Computed values

Ba2(C3O3N3)(OCN) (space group P-1) / DFT (r2SCAN) / root-mean-square displacement of Ba along one axis at 298 K: 0.108 angstrom / root-mean-square displacement of C along one axis at 298 K: 0.107 angstrom / root-mean-square displacement of O along one axis at 298 K: 0.129 angstrom / root-mean-square displacement of N along one axis at 298 K: 0.121 angstrom
RbLaW2O8 (space group C2/m) / DFT (r2SCAN) / root-mean-square displacement of Rb along one axis at 298 K: 0.113 angstrom / root-mean-square displacement of La along one axis at 298 K: 0.078 angstrom / root-mean-square displacement of W along one axis at 298 K: 0.070 angstrom / root-mean-square displacement of O along one axis at 298 K: 0.096 angstrom
BaZnCl4 (space group Pnna) / r2SCAN+rVV10 / root-mean-square displacement of Ba along one axis at 298 K: 0.134 angstrom / root-mean-square displacement of Zn along one axis at 298 K: 0.152 angstrom / root-mean-square displacement of Cl along one axis at 298 K: 0.168 angstrom
Y4N2Se2S (space group C2/m) / DFT (r2SCAN) / root-mean-square displacement of Y along one axis at 298 K: 0.075 angstrom / root-mean-square displacement of N along one axis at 298 K: 0.080 angstrom / root-mean-square displacement of Se along one axis at 298 K: 0.093 angstrom / root-mean-square displacement of S along one axis at 298 K: 0.079 angstrom
CsAuS3 (space group C2/c) / r2SCAN+rVV10 / root-mean-square displacement of Cs along one axis at 298 K: 0.183 angstrom / root-mean-square displacement of Au along one axis at 298 K: 0.155 angstrom / root-mean-square displacement of S along one axis at 298 K: 0.169 angstrom
Ba2Zn2P3 (space group C2/m) / r2SCAN+rVV10 / root-mean-square displacement of Ba along one axis at 298 K: 0.095 angstrom / root-mean-square displacement of Zn along one axis at 298 K: 0.109 angstrom / root-mean-square displacement of P along one axis at 298 K: 0.092 angstrom
Ba2OTe (space group P4/nmm) / r2SCAN+rVV10 / root-mean-square displacement of Ba along one axis at 298 K: 0.113 angstrom / root-mean-square displacement of O along one axis at 298 K: 0.112 angstrom / root-mean-square displacement of Te along one axis at 298 K: 0.118 angstrom
HgAl2Se4 (space group Fd-3m) / DFT (r2SCAN) / root-mean-square displacement of Hg along one axis at 298 K: 0.125 angstrom / root-mean-square displacement of Al along one axis at 298 K: 0.107 angstrom / root-mean-square displacement of Se along one axis at 298 K: 0.094 angstrom
τ-Ti3Co20B6 / DFT (r2SCAN) / root-mean-square displacement of Ti along one axis at 298 K: 0.067 angstrom / root-mean-square displacement of Co along one axis at 298 K: 0.060 angstrom / root-mean-square displacement of B along one axis at 298 K: 0.072 angstrom
AgSn4(PO4)6 (space group P-1) / DFT (r2SCAN) / root-mean-square displacement of Ag along one axis at 298 K: 0.108 angstrom / root-mean-square displacement of Sn along one axis at 298 K: 0.071 angstrom / root-mean-square displacement of P along one axis at 298 K: 0.074 angstrom / root-mean-square displacement of O along one axis at 298 K: 0.109 angstrom
Cs3LiF4 (space group C2/m) / DFT (r2SCAN) / root-mean-square displacement of Cs along one axis at 298 K: 0.151 angstrom / root-mean-square displacement of Li along one axis at 298 K: 0.145 angstrom / root-mean-square displacement of F along one axis at 298 K: 0.167 angstrom
Y2GeO5 (space group P21/c) / DFT (r2SCAN) / root-mean-square displacement of Y along one axis at 298 K: 0.067 angstrom / root-mean-square displacement of Ge along one axis at 298 K: 0.064 angstrom / root-mean-square displacement of O along one axis at 298 K: 0.085 angstrom
K3BiO4 (space group P-1) / DFT (r2SCAN) / root-mean-square displacement of K along one axis at 298 K: 0.133 angstrom / root-mean-square displacement of Bi along one axis at 298 K: 0.091 angstrom / root-mean-square displacement of O along one axis at 298 K: 0.133 angstrom
Cs2Te2 (space group Pbam) / r2SCAN+rVV10 / root-mean-square displacement of Cs along one axis at 298 K: 0.159 angstrom / root-mean-square displacement of Te along one axis at 298 K: 0.150 angstrom
BaSrMgAs2 (space group Cmc21) / r2SCAN+rVV10 / root-mean-square displacement of Ba along one axis at 298 K: 0.114 angstrom / root-mean-square displacement of Sr along one axis at 298 K: 0.101 angstrom / root-mean-square displacement of Mg along one axis at 298 K: 0.105 angstrom / root-mean-square displacement of As along one axis at 298 K: 0.099 angstrom
Ca2CrO4Cl (space group Pbcm) / r2SCAN+U / root-mean-square displacement of Ca along one axis at 298 K: 0.093 angstrom / root-mean-square displacement of Cr along one axis at 298 K: 0.073 angstrom / root-mean-square displacement of Cl along one axis at 298 K: 0.123 angstrom / root-mean-square displacement of O along one axis at 298 K: 0.095 angstrom